Simulation summary

SrMgSi in P4₂/mmc by r²SCAN => volume of the conventional unit cell (Z = 2) 180.0 Å³, volume per atom 30.01 Å³
Rh2CoAl4 in P4/mmm by GGA-PBEsol => volume of the conventional unit cell 97.99 Å³, number of atoms in the cell 7
Fe₆CoPt in P4/mmm by GGA-PBEsol => volume of the conventional unit cell (Z = 1) 94.20 Å³
HfTa2W2C5 in Imm2 by GGA-PBEsol => volume of the conventional unit cell (20 atoms) 217.3 Å³, volume per atom 10.86 Å³
RbYSe₂ in P6₃/mmc by r2SCAN+rVV10 => volume of the conventional unit cell (Z = 2) 241.7 Å³, volume per atom 30.21 Å³
Cs₂BeSi in Cmcm by GGA-PBEsol => volume of the conventional unit cell (Z = 4) 535.6 Å³
ordered ZnSe₀.₅S₀.₅ in P4̄m2 by HSE => volume of the conventional unit cell (8 atoms) 172.1 Å³
Lu₂HfO₅ in C2/c by r2SCAN+rVV10 => volume of the conventional unit cell (32 atoms) 429.8 Å³
BaMg₂P₂ in P3̄m1 by AM05 => volume of the conventional unit cell (Z = 1) 124.8 Å³, volume per atom 24.96 Å³
TiNi₅Pt₅ZnAl₈ in I4̄ by r²SCAN => volume of the conventional unit cell 532.0 Å³, number of formula units Z 2
Zr₆Ti₂Re in C2/m by r²SCAN => volume of the conventional unit cell 375.5 Å³, number of atoms in the cell 18
Li2Nd in I4/mmm by r2SCAN+rVV10 => volume of the conventional unit cell (18 atoms) 461.7 Å³, volume per atom 25.65 Å³
Au₃TaSe₂S₂ in Cmm2 by PET-OMat-S (machine-learned potential) => volume of the conventional unit cell 456.3 Å³, number of formula units Z 2
CoPd₆Al in P4/mmm by EAM (force field) (remark: not the ground state) => volume of the conventional unit cell (8 atoms) 116.5 Å³, volume per atom 14.56 Å³
TaOF₃ in Cmcm by GGA-PBE => volume of the conventional unit cell (20 atoms) 312.4 Å³, volume per atom 15.62 Å³
NiRh2Ti3 in P-3m1 by r²SCAN => volume of the conventional unit cell 86.33 Å³, number of atoms in the cell 6